Simulation summary

Within r2SCAN+rVV10, the Ba₂TmInSe₅ (010) surface (Cmc2₁, no. 36) (Se-terminated, with InSe beneath, from the bulk band edges) (remark: 4f levels left out) is found to have a surface IP of 6.0 eV.
the LuBi₃O₆ (112̄0) surface (R3̄, no. 148) was studied in DFT (r2SCAN), where its surface IP equals 4.7 eV.
the PdTi₃O₇ (001) surface (P2₁/m, no. 11) was studied in DFT (r2SCAN), where its surface IP equals 6.2 eV.
Within hybrid DFT (HSE06), the NaPr₂IrO₆ (010) surface (P2₁/c, no. 14) (O-terminated, with O beneath, from the bulk band edges) (remark: 4f levels left out) is found to have a surface IP of 5.6 eV.
Within hybrid DFT (HSE06), the hexagonal ZnIn₂S₄ (0001) surface (P3̄m1, no. 164) (S-terminated, with In beneath, from the bulk band edges) is found to have a surface IP of 5.2 eV.
Within hybrid DFT (HSE06), the α-Cu₃V₂O₈ (011) surface (P1̄, no. 2) (Cu-terminated, with O beneath, from the bulk band edges) is found to have a surface IP of 7.6 eV.
the Ag₂CdSiSe₂S₂ (100) surface (C2, no. 5) (terminated by a half-occupied layer of Ag, with Se beneath, from the bulk band edges) was studied in DFT (r2SCAN), where its surface IP equals 5.1 eV.
Within DFT (r2SCAN), the BaBeH₂F₂ (001) surface (Pnma, no. 62) is found to have a surface IP of 5.4 eV.